Crystal & Space group & Theory & Remark & Result \\
\hline
BeLiB3N4 & Pm & r2SCANh & - & cell volume 88.02 Å³; number of formula units Z 1 \\
CsNaLiF3 & I4mm & AM05 & - & cell volume 192.4 Å³; number of formula units Z 2 \\
Co5Ni10O16 & R-3m & r2SCAN+U & - & cell volume (hexagonal axes, 93 atoms) 871.4 Å³ \\
ordered Mg0.5Cd0.5Se0.25S0.75 & P1 & PET-MAD-S 1.6 (machine-learned potential) & - & cell volume 193.0 Å³; number of atoms in the cell 8 \\
Cs2RbMnCl6 & C2/m & r2SCAN+rVV10 & - & cell volume 1248 Å³; number of formula units Z 4; volume per atom 31.19 Å³ \\
Mo2AlTlO8 & P-3m1 & vdW-DF2 & - & cell volume (12 atoms) 210.3 Å³ \\
AlCu & Pmma & PET-OMAD-S (machine-learned potential) & - & cell volume 51.81 Å³; number of formula units Z 2 \\
Sc2GaAlN4 & P3m1 & DFT-r2SCAN & - & cell volume (8 atoms) 101.3 Å³ \\
YLuAsBi & R3m & DFT-PBE & - & cell volume (hexagonal axes) 326.3 Å³; number of atoms in the cell 12; volume per atom 27.19 Å³ \\
Sn7Si & P-4m2 & GFN1-xTB (tight binding) & - & cell volume 259.9 Å³; number of formula units Z 1 \\
GaMg7 & Fm-3m & DFT (LDA) & - & cell volume 667.5 Å³; number of atoms in the cell 32 \\
PbP2O6 & C2/m & LDA+U & - & cell volume (Z = 2) 253.3 Å³ \\
Mo5Ti3 & P4/mmm & EAM (force field) & - & cell volume 129.2 Å³; number of atoms in the cell 8; volume per atom 16.15 Å³ \\
ε-SnAg3 & - & DFT-r2SCAN & - & cell volume 150.5 Å³; number of formula units Z 2; volume per atom 18.81 Å³ \\
HfNiBe4 & P-6m2 & DFT-r2SCAN & - & cell volume (Z = 1) 63.96 Å³ \\
Tl4BiO2F3 & P4/nmm & DFT (LDA) & - & cell volume 396.2 Å³; number of atoms in the cell 20 \\
Ga2Cu2Eu & P4/nmm & DFT-r2SCAN & - & cell volume (10 atoms) 179.1 Å³ \\
Ta7Sb2O & I4/mmm & DFT-r2SCAN & - & cell volume 375.4 Å³; number of atoms in the cell 20 \\
CaBaGe & Pnma & DFT-r2SCAN & - & cell volume 400.0 Å³; number of formula units Z 4 \\
Al3CuIrW & P2/m & SevenNet-0 (machine-learned potential) & doubtful: it relaxed to a cell whose proportions differ from the given one's by over 8% & cell volume (6 atoms) 103.1 Å³ \\
ordered Hf0.25Zr0.5Ti0.25O2 & C222 & MACE-MPA-0 (machine-learned potential) & - & cell volume (24 atoms) 336.4 Å³ \\
TlAsS2 & P2_1/c & vdW-DF3-opt2 & - & cell volume (32 atoms) 824.6 Å³ \\
ScGe2 & Cmcm & r2SCAN+D3(BJ) & - & cell volume (Z = 4) 216.0 Å³ \\
SiS & C2/m & DFT (LDA) & doubtful: it relaxed to a cell whose proportions differ from the given one's by over 8% & cell volume (8 atoms) 174.8 Å³; volume per atom 21.85 Å³ \\
ordered Pd2AgZn0.5Cd0.5 & P4/mmm & r2SCAN+SOC & - & cell volume 126.2 Å³; number of atoms in the cell 8 \\
WTa2Si3 & Cmcm & PET-OMat-S (machine-learned potential) & - & cell volume 391.6 Å³; number of formula units Z 4 \\
Se & C2/m & DFT (LDA) & - & cell volume 134.8 Å³; number of atoms in the cell 6 \\
MnLiCs2Cl6 & Fm-3m & SevenNet-l3i5 (machine-learned potential) & - & cell volume 1085 Å³; number of atoms in the cell 40 \\
AgBa4 & P4/nbm & DFT-r2SCAN & - & cell volume (Z = 2) 540.7 Å³ \\
Cu2MgS2 & P-3m1 & DFT-PBEsol & - & cell volume (Z = 1) 75.48 Å³ \\
RhZnLa2Se6 & P-1 & r2SCAN+rVV10 & - & cell volume (Z = 2) 455.0 Å³ \\
Ir2RhSc & P4/mmm & DFT (LDA) & - & cell volume 57.90 Å³; number of formula units Z 1 \\